Calculated properties

[r²SCAN+rVV10] Pm-3m CsBr (110) on Fm-3m Xe (110): work of separation per unit area = 0.116 J m⁻², d_min (film–substrate) = 4.17 Å, interfacial dipole = 0.170 eV
[r²SCAN+rVV10] Fm-3m Au (110) on I23 Bi12GeO20 (110) (remark: this method failed a lab check: work of separation): work of separation per unit area = 0.750 J m⁻²
[r²SCAN+rVV10] Pbcn V2C (110) on I4/mmm Ca2ZnN2 (001) (remark: this method failed a lab check: work of separation): work of separation per unit area = 3.05 J m⁻²
[r²SCAN+rVV10] C2/c LaNbO4 (22-1) on Pnma YCuS2 (001): work of separation per unit area = 0.62 J m⁻², d_min (film–substrate) = 1.96 Å, interfacial dipole = -0.36 eV
[r²SCAN+rVV10] Fddd TiSi2 (001) on Fd-3m SrPd2 (111): work of separation per unit area = 2.31 J m⁻², d_min (film–substrate) = 2.42 Å, contact potential Vc = 0.716 eV
[r²SCAN+rVV10] Fm-3m Rh (111) on Imma SiB3 (110) (remark: this method failed a lab check: work of separation): work of separation per unit area = 3.98 J m⁻²
[r²SCAN+rVV10] Pmmn RuB2 (100) on Fm-3m Mg2Ge (111) (remark: this method failed a lab check: work of separation): work of separation per unit area = 1.80 J m⁻²
[r²SCAN+rVV10] Pnma TiSi (210) on I4/mmm WSi2 (001): work of separation per unit area = 2.65 J m⁻², d_min (film–substrate) = 2.26 Å, contact potential Vc = -0.138 eV
[r²SCAN+rVV10] P4/mmm MnIr (110) on Fm-3m Co2FeAl (111): work of separation per unit area = 4.24 J m⁻², d_min (film–substrate) = 2.26 Å, contact potential Vc = 0.86 eV
[r²SCAN+rVV10] Immm Ti3B4 (001) on Cmcm CaPtO3 (011) (remark: this method failed a lab check: work of separation): work of separation per unit area = 5.64 J m⁻²
[r²SCAN+rVV10] Fm-3m NaI(100) on P-4m2 HgCdTe2(001) [zincblende (100)]: work of separation per unit area = 0.339 J m⁻², d_min (film–substrate) = 3.24 Å, interfacial dipole = -0.302 eV
[r²SCAN+rVV10] I4/mmm Rb2HgO2(101) on Cmc21 K2Se3(110): work of separation per unit area = 0.46 J m⁻², d_min (film–substrate) = 2.63 Å, interfacial dipole = -0.96 eV
[r²SCAN+rVV10] Pnma YFeO3 (110) on P-31m PbSb2O6 (11-20): work of separation per unit area = 2.17 J m⁻², d_min (film–substrate) = 1.92 Å, interfacial dipole = -1.84 eV
[r²SCAN+rVV10] P21/m TiS3 (10-1) on F-43m ZnS (110): work of separation per unit area = 0.29 J m⁻², d_min (film–substrate) = 3.17 Å, interfacial dipole = 0.03 eV
[r²SCAN+rVV10] P6/mmm La10Si8O3(10-10) on Fm-3m Au(110): work of separation per unit area = 2.98 J m⁻², d_min (film–substrate) = 2.36 Å, contact potential Vc = -2.13 eV
[r²SCAN+rVV10] P63mc BeO (11-20) on Fm-3m LiF (100): work of separation per unit area = 0.376 J m⁻², d_min (film–substrate) = 1.66 Å, interfacial dipole = 1.00 eV
[r²SCAN+rVV10] I-42d AgAlSe2(101) on P-6m2 InSe(0001): work of separation per unit area = 0.22 J m⁻², d_min (film–substrate) = 2.93 Å, interfacial dipole = 0.27 eV
[r²SCAN+rVV10] Au(001) on SiC(10−10) (4H structure) (remark: this method failed its lab check): interface separation energy = 2.68 J m⁻², effective work of adhesion min(W_sep, 2γ_metal) = 2.68 J m⁻², Young's contact angle = 22 degrees [measured: Au on SiC: work of adhesion 0.26 J/m² (1423 K, liquid metal)]
[r²SCAN+rVV10] Fm-3m TiC (100) on P-3m1 CaMg2As2 (0001) (remark: this method failed a lab check: work of separation): work of separation per unit area = 1.17 J m⁻²
[r²SCAN+rVV10] F-43m CdS (110) on C2/m SrBi2O4 (100): work of separation per unit area = 0.477 J m⁻², d_min (film–substrate) = 2.38 Å, interfacial dipole = 1.78 eV
[r²SCAN+rVV10] P63/mmc V2GaC (0001) on R3m InSe (0001) (remark: this method failed a lab check: work of separation): work of separation per unit area = 2.21 J m⁻²
[r²SCAN+rVV10] Pm-3m RuAl (110) on R-3m KNdTe2 (10-14), fit 2 (remark: this method failed a lab check: work of separation): work of separation per unit area = 1.35 J m⁻²
[r²SCAN+rVV10] Pnma SrZrO3(010) on F-43m TiCoSb(100), fit 2: work of separation per unit area = 1.67 J m⁻², d_min (film–substrate) = 1.84 Å, interfacial dipole = -0.0766 eV
[r²SCAN+rVV10] R-3m NaYS2 (10-14) on P63/mmc WSe2 (0001): work of separation per unit area = 0.321 J m⁻², d_min (film–substrate) = 3.54 Å, interfacial dipole = 0.00959 eV
[r²SCAN+rVV10] I4/mmm SrO2(001) on Fm-3m Ba2MgWO6(100): work of separation per unit area = 0.695 J m⁻², d_min (film–substrate) = 2.06 Å, interfacial dipole = -0.435 eV
[r²SCAN+rVV10] P4/mmm MnIr(112) on Fm-3m Au(111): work of separation per unit area = 3.12 J m⁻², d_min (film–substrate) = 2.65 Å, contact potential Vc = -0.85 eV
[r²SCAN+rVV10] I-42m Cu2HgGeS4(103) on I-42d CuGaSe2(103): work of separation per unit area = 1.29 J m⁻², d_min (film–substrate) = 2.28 Å, interfacial dipole = -0.389 eV
[r²SCAN+rVV10] F-43m CdTe (110) on F-43m GaAs (110): work of separation per unit area = 0.400 J m⁻², d_min (film–substrate) = 2.54 Å, interfacial dipole = -0.179 eV
[r²SCAN+rVV10] P63/mmc Cr2AlC (0001) on Cm ScAl3N4 (010) [wurtzite (11-20)] (remark: this method failed a lab check: work of separation): work of separation per unit area = 2.58 J m⁻²
[r²SCAN+rVV10] Cd (0001)/TiSi (210) stack: interface separation energy = 1.30 J m⁻², effective work of adhesion min(W_sep, 2γ_metal) = 0.92 J m⁻², Young's contact angle = 0 degrees, interfacial distance = 2.35 Å
[r²SCAN+rVV10] Cmcm CaPtO3 (110) on F-43m NbFeSb (110): work of separation per unit area = 3.50 J m⁻², d_min (film–substrate) = 1.83 Å, interfacial dipole = 1.66 eV
[r²SCAN+rVV10] Pm-3m TlCl (110) on F-43m BeSe (110): work of separation per unit area = 0.64 J m⁻², d_min (film–substrate) = 2.11 Å, interfacial dipole = -1.93 eV